r²SCAN+rVV10 gives the (11-20) face of CdAlBiTe (No. 160) (terminated by CdAlBiTe over CdAlBiTe) a scalar surface stress ½ Tr f (positive if tensile) of 0.5 N/m.
r²SCAN gives the (110) face of Na₂CuAs (No. 63) (terminated by Na over As) a scalar surface stress ½ Tr f (positive if tensile) of 0.2 N/m.
r²SCAN predicts that the (10-1) surface of AgCu2O2(SO4)2 (C2/m) (ending in half a plane of Ag over O) has a scalar surface stress ½ Tr f (positive if tensile) of -0.8 N/m.
r²SCAN gives the (001) face of Sc₂CrIrO₈ (No. 65) (terminated by a half layer of CrO₂ over ScO₂) a scalar surface stress ½ Tr f (positive if tensile) of -0.4 N/m.
r²SCAN gives the (100) face of Mg₂Au (No. 62) (terminated by Mg over Mg and Au) a scalar surface stress ½ Tr f (positive if tensile) of 0.9 N/m.
r²SCAN+rVV10 predicts that the (10-11) surface of Ag2PtF6 (R-3) (ending in F over Ag) has a scalar surface stress ½ Tr f (positive if tensile) of -0.5 N/m.
r²SCAN gives the (0001) face of SrRh₂O₆ (No. 162) (terminated by a half layer of Sr over 3 O) a scalar surface stress ½ Tr f (positive if tensile) of -0.9 N/m.
r²SCAN+rVV10 predicts that the (100) face of TlCuSe (No. 129) (terminated by TlCuSe over TlCuSe) has a scalar surface stress ½ Tr f (positive if tensile) of 0.1 N/m.
r²SCAN predicts that the (112) face of europium disilicide (No. 141) (terminated by Si over Eu) has a scalar surface stress ½ Tr f (positive if tensile) of 1.1 N/m.
r²SCAN predicts that the (100) surface of YPtAl2 (Cmcm) (ending in YPtAl2 over YPtAl2) has a scalar surface stress ½ Tr f (positive if tensile) of 2.2 N/m.
r²SCAN gives the (111) face of B2 LiHg (terminated by a half layer of Hg over Li) a scalar surface stress ½ Tr f (positive if tensile) of 0.2 N/m.
r²SCAN predicts that the (10-1) surface of CuAuSeS3 (P21/m) (ending in Se over 2 S) has a scalar surface stress ½ Tr f (positive if tensile) of -0.1 N/m.
r²SCAN predicts that the (110) surface of ThAu2In (Fm-3m) (ending in ThAu2In over ThAu2In) has a scalar surface stress ½ Tr f (positive if tensile) of 2.6 N/m.
r²SCAN predicts that the (110) surface of MnPt7 (Fm-3m) (ending in half a plane of Pt over MnPt3) has a scalar surface stress ½ Tr f (positive if tensile) of 2.9 N/m.
r²SCAN predicts that the (100) face of Sr₂Pd (No. 62) (terminated by Sr over Sr) has a scalar surface stress ½ Tr f (positive if tensile) of 1.0 N/m.
r²SCAN gives the (10-10) surface of GdCd2 (P6/mmm) (ending in Cd over Gd) a scalar surface stress ½ Tr f (positive if tensile) of 0.9 N/m.